Simulation summary

* BaMg2PtSi [No. 107]: r²SCAN absolute value of eQV_zz/h at the magnesium nucleus 4.30 MHz, highest nuclear quadrupole resonance frequency of magnesium 1.27 MHz, EFG Vzz (Si) 1.26 ×10²¹ V/m², EFG asymmetry (Si) 0.00
* InVF6 [No. 225]: r2SCAN+U absolute value of eQV_zz/h at the vanadium nucleus 10.3 MHz, highest nuclear quadrupole resonance frequency of vanadium 2.20 MHz, EFG Vzz (F) 12.9 ×10²¹ V/m², EFG asymmetry (F) 0.15
* Li2MnTi2S6 [No. 12]: r²SCAN absolute value of eQV_zz/h at the manganese nucleus 11.7 MHz, highest nuclear quadrupole resonance frequency of manganese 3.14 MHz, EFG Vzz (Ti) -0.85 ×10²¹ V/m², EFG asymmetry (Ti) 0.68, absolute value of eQV_zz/h at the titanium nucleus 5.06 MHz, highest nuclear quadrupole resonance frequency of titanium 1.03 MHz
* CsRbLiI3 [No. 63]: r2SCAN+rVV10 absolute value of eQV_zz/h at the rubidium nucleus 3.37 MHz, highest nuclear quadrupole resonance frequency of rubidium 1.73 MHz, EFG Vzz (Li) 0.00 ×10²¹ V/m²
* C11H11NO5Zn [No. 2]: r2SCAN+rVV10 absolute value of eQV_zz/h at the zinc nucleus 16.8 MHz, highest nuclear quadrupole resonance frequency of zinc 5.01 MHz
* NaCeS2 [R-3m]: r²SCAN absolute value of eQV_zz/h at the sulfur nucleus 0.143 MHz, highest nuclear quadrupole resonance frequency of sulfur 0.071 MHz
* La2Ir3PdSn4 [No. 115]: r²SCAN absolute value of eQV_zz/h at the palladium nucleus 104 MHz, highest nuclear quadrupole resonance frequency of palladium 31.3 MHz
* Zr2Cu2Zn [No. 127]: r²SCAN absolute value of eQV_zz/h at the copper nucleus 11.2 MHz, highest nuclear quadrupole resonance frequency of copper 6.26 MHz, EFG Vzz (Zn) 4.70 ×10²¹ V/m², EFG asymmetry (Zn) 0.00, absolute value of eQV_zz/h at the zinc nucleus 13.9 MHz, highest nuclear quadrupole resonance frequency of zinc 4.16 MHz
* CsPr(SO4)2 [No. 52]: r²SCAN absolute value of eQV_zz/h at the sulfur nucleus 0.906 MHz, highest nuclear quadrupole resonance frequency of sulfur 0.455 MHz
* BaPd2GaSn [No. 129]: r²SCAN absolute value of eQV_zz/h at the gallium nucleus 14.0 MHz, highest nuclear quadrupole resonance frequency of gallium 7.00 MHz, EFG Vzz (Sn) -13.3 ×10²¹ V/m², EFG asymmetry (Sn) 0.00
* BaIn2Si2 [Cmcm]: r²SCAN absolute value of eQV_zz/h at the indium nucleus 98.6 MHz, highest nuclear quadrupole resonance frequency of indium 16.4 MHz, EFG Vzz (Si) -0.41 ×10²¹ V/m², EFG asymmetry (Si) 0.22
* CrZrF6 [I4/mmm]: r2SCAN+U absolute value of eQV_zz/h at the zirconium nucleus 30.9 MHz, highest nuclear quadrupole resonance frequency of zirconium 9.26 MHz
* BaMg2Ag2 [No. 139]: r²SCAN absolute value of eQV_zz/h at the magnesium nucleus 2.62 MHz, highest nuclear quadrupole resonance frequency of magnesium 0.786 MHz, EFG Vzz (Ag) 7.32 ×10²¹ V/m², EFG asymmetry (Ag) 0.00
* Na4Al3Si3O12Cl [No. 218]: r²SCAN absolute value of eQV_zz/h at the oxygen nucleus 3.63 MHz, highest nuclear quadrupole resonance frequency of oxygen 1.07 MHz, EFG Vzz (Cl) 0.00 ×10²¹ V/m²
* Ca2RuP4 [No. 61]: r²SCAN absolute value of eQV_zz/h at the ruthenium nucleus 134 MHz, highest nuclear quadrupole resonance frequency of ruthenium 40.0 MHz
* Ta2V2Mo3 [No. 12]: r²SCAN absolute value of eQV_zz/h at the vanadium nucleus 0.417 MHz, highest nuclear quadrupole resonance frequency of vanadium 0.087 MHz
* CaCrNiP2 [No. 119]: r²SCAN absolute value of eQV_zz/h at the chromium nucleus 2.72 MHz, highest nuclear quadrupole resonance frequency of chromium 1.36 MHz, EFG Vzz (Ni) 0.36 ×10²¹ V/m², EFG asymmetry (Ni) 0.00, absolute value of eQV_zz/h at the nickel nucleus 1.41 MHz, highest nuclear quadrupole resonance frequency of nickel 0.707 MHz
* La2Ru4IrB4 [No. 69]: r²SCAN absolute value of eQV_zz/h at the boron nucleus 0.864 MHz, highest nuclear quadrupole resonance frequency of boron 0.439 MHz
* SrCuMnSe3 [No. 63]: r²SCAN absolute value of eQV_zz/h at the copper nucleus 3.76 MHz, highest nuclear quadrupole resonance frequency of copper 1.89 MHz, EFG Vzz (Mn) 1.45 ×10²¹ V/m², EFG asymmetry (Mn) 0.32, absolute value of eQV_zz/h at the manganese nucleus 11.6 MHz, highest nuclear quadrupole resonance frequency of manganese 3.40 MHz
* KAlF4 [P4/mmm]: r²SCAN absolute value of eQV_zz/h at the aluminum nucleus 8.30 MHz, highest nuclear quadrupole resonance frequency of aluminum 2.49 MHz
* CsK2InBi2 [Ibam]: r2SCAN+rVV10 absolute value of eQV_zz/h at the potassium nucleus 3.16 MHz, highest nuclear quadrupole resonance frequency of potassium 1.60 MHz, EFG Vzz (In) -0.89 ×10²¹ V/m², EFG asymmetry (In) 0.68, absolute value of eQV_zz/h at the indium nucleus 16.7 MHz, highest nuclear quadrupole resonance frequency of indium 2.68 MHz
* LaBiSb2 [No. 123]: r2SCAN+rVV10 absolute value of eQV_zz/h at the bismuth nucleus 375 MHz, highest nuclear quadrupole resonance frequency of bismuth 62.5 MHz, EFG Vzz (Sb) 38.3 ×10²¹ V/m², EFG asymmetry (Sb) 0.23, absolute value of eQV_zz/h at the antimony nucleus 503 MHz, highest nuclear quadrupole resonance frequency of antimony 149 MHz
* InCrSbF6 [No. 1]: r2SCAN+U+rVV10 absolute value of eQV_zz/h at the chromium nucleus 4.20 MHz, highest nuclear quadrupole resonance frequency of chromium 2.28 MHz, EFG Vzz (Sb) -31.5 ×10²¹ V/m², EFG asymmetry (Sb) 0.28, absolute value of eQV_zz/h at the antimony nucleus 414 MHz, highest nuclear quadrupole resonance frequency of antimony 122 MHz
* NaBi(CO3)2 [No. 26]: r²SCAN absolute value of eQV_zz/h at the bismuth nucleus 57.6 MHz, highest nuclear quadrupole resonance frequency of bismuth 9.42 MHz
* CrZrO4 [No. 13]: r2SCAN+U absolute value of eQV_zz/h at the zirconium nucleus 29.5 MHz, highest nuclear quadrupole resonance frequency of zirconium 7.89 MHz
* C9H12ClN3O3Zn [No. 2]: r2SCAN+rVV10 absolute value of eQV_zz/h at the chlorine nucleus 17.9 MHz, highest nuclear quadrupole resonance frequency of chlorine 9.18 MHz
* Ca3Pt4Ga4 [No. 217]: r²SCAN absolute value of eQV_zz/h at the gallium nucleus 47.4 MHz, highest nuclear quadrupole resonance frequency of gallium 23.7 MHz
* LaMnFeSi2 [No. 119]: r²SCAN absolute value of eQV_zz/h at the manganese nucleus 6.32 MHz, highest nuclear quadrupole resonance frequency of manganese 1.74 MHz, EFG Vzz (Fe) -2.00 ×10²¹ V/m², EFG asymmetry (Fe) 0.95, EFG Vzz (Si) 3.15 ×10²¹ V/m², EFG asymmetry (Si) 0.31
* Sc2Rh3Al [No. 65]: r²SCAN absolute value of eQV_zz/h at the aluminum nucleus 3.61 MHz, highest nuclear quadrupole resonance frequency of aluminum 1.02 MHz
* TiSnNbO6 [No. 163]: r2SCAN+U absolute value of eQV_zz/h at the oxygen nucleus 4.26 MHz, highest nuclear quadrupole resonance frequency of oxygen 1.24 MHz
* RbKAgAs [No. 11]: r2SCAN+rVV10 absolute value of eQV_zz/h at the arsenic nucleus 51.5 MHz, highest nuclear quadrupole resonance frequency of arsenic 27.9 MHz
* LaCoRuB2 [I-4m2]: r²SCAN absolute value of eQV_zz/h at the cobalt nucleus 40.2 MHz, highest nuclear quadrupole resonance frequency of cobalt 8.62 MHz, EFG Vzz (Ru) 14.5 ×10²¹ V/m², EFG asymmetry (Ru) 0.00, absolute value of eQV_zz/h at the ruthenium nucleus 161 MHz, highest nuclear quadrupole resonance frequency of ruthenium 48.2 MHz